When TiLaCsO4 (P21/m) is calculated with r2SCAN, the energy above the ground-state hull is 76 meV/atom, the cohesive energy Ec is 6.10 eV per atom and the volumetric mass density is 4.37 g/cm^3.
When PdLi2F5 (Cmcm) is calculated with r2SCAN, the energy above the ground-state hull is 47 meV/atom, the cohesive energy Ec is 3.76 eV per atom and the volumetric mass density is 3.57 g/cm^3.
We ran r2SCAN+rVV10 on C11H16O3 (C2221) and found that its energy above the ground-state hull is 104 meV/atom, its cohesive energy Ec is 4.68 eV per atom and its volumetric mass density is 1.44 g/cm^3.
We ran r2SCAN+rVV10 on RhTe6Br3 (R-3c) and found that its energy above the ground-state hull is 0.0 meV/atom, its cohesive energy Ec is 2.88 eV per atom, its volumetric mass density is 5.96 g/cm^3 and its formation energy E_f calculated with spin–orbit coupling (SOC) is -0.342 eV per atom.
We ran r2SCAN+rVV10 on BaNa2As4 (C2/c) and found that its energy above the ground-state hull is 56 meV/atom, its cohesive energy Ec is 3.05 eV per atom and its volumetric mass density is 4.36 g/cm^3.
We ran r2SCAN+rVV10 on CuSrTl2Br5 (Cmc21) and found that its energy above the ground-state hull is 29 meV/atom, its cohesive energy Ec is 3.31 eV per atom, its volumetric mass density is 5.74 g/cm^3 and its formation energy E_f calculated with spin–orbit coupling (SOC) is -1.253 eV per atom.
We ran r2SCAN on AlTl2NaF6 (R-3m) and found that its energy above the ground-state hull is 20 meV/atom, its cohesive energy Ec is 4.38 eV per atom, its volumetric mass density is 6.38 g/cm^3 and its formation energy E_f calculated with spin–orbit coupling (SOC) is -2.926 eV per atom.
We ran r2SCAN+rVV10 on In2SbP (Cm) and found that its energy above the ground-state hull is 33 meV/atom, its cohesive energy Ec is 3.15 eV per atom, its volumetric mass density is 5.34 g/cm^3 and its formation energy E_f calculated with spin–orbit coupling (SOC) is -0.245 eV per atom.
We ran r2SCAN on SrLi4Br6 (Cmcm) and found that its energy above the ground-state hull is 17 meV/atom, its cohesive energy Ec is 3.37 eV per atom and its volumetric mass density is 3.78 g/cm^3.
We ran r2SCAN+rVV10 on C12H12F6N4Si (P-1) and found that its energy above the ground-state hull is 191 meV/atom, its cohesive energy Ec is 5.01 eV per atom and its volumetric mass density is 1.89 g/cm^3.
When AgTeAt (C2/m) is calculated with r2SCAN+rVV10, the energy above the ground-state hull is 25 meV/atom, the volumetric mass density is 7.48 g/cm^3, the formation energy E_f calculated with spin–orbit coupling (SOC) is -0.043 eV per atom and the Fermi-level density of states g(EF) in the presence of SOC is 0.002 per eV per atom.
When Ba2OIF (Cmme) is calculated with r2SCAN+rVV10, the energy above the ground-state hull is 0.0 meV/atom, the cohesive energy Ec is 5.06 eV per atom, the volumetric mass density is 5.19 g/cm^3 and the formation energy E_f calculated with spin–orbit coupling (SOC) is -3.130 eV per atom.
When ZnSeO4·H2O (C2/c) is calculated with r2SCAN, the energy above the ground-state hull is 0.0 meV/atom, the cohesive energy Ec is 3.61 eV per atom and the volumetric mass density is 3.90 g/cm^3.
When Na3Tl3CaBr8 (R-3m) is calculated with r2SCAN+rVV10, the energy above the ground-state hull is 31 meV/atom, the cohesive energy Ec is 3.17 eV per atom, the volumetric mass density is 4.69 g/cm^3 and the formation energy E_f calculated with spin–orbit coupling (SOC) is -1.503 eV per atom.
When SrCuIrO6 (C2) is calculated with r2SCAN, the energy above the ground-state hull is 83 meV/atom, the cohesive energy Ec is 4.52 eV per atom, the volumetric mass density is 5.99 g/cm^3 and the formation energy E_f calculated with spin–orbit coupling (SOC) is -1.210 eV per atom.
We ran r2SCAN+rVV10 on C6H16Cl4N2Pb (P21/c) and found that its energy above the ground-state hull is 142 meV/atom, its cohesive energy Ec is 3.89 eV per atom, its volumetric mass density is 2.28 g/cm^3 and its formation energy E_f calculated with spin–orbit coupling (SOC) is -0.380 eV per atom.